{"compound": "K3In(AsO4)2", "space_group": "C2/m", "method": "DFT (r2SCAN)", "mean Bader effective charge QB of K [e]": 0.87, "mean Bader effective charge QB of In [e]": 2.09, "mean Bader effective charge QB of As [e]": 2.79, "mean Bader effective charge QB of O [e]": -1.28}
{"compound": "amorphous O0.6667Zr0.1667Si0.1667", "system": "niobium replacing zirconium, mean value for the sites sampled", "method": "hybrid DFT (HSE06)", "remark": "this method failed its lab check; a learned potential made the glass", "U_eff (q = 0) [eV]": 0.94}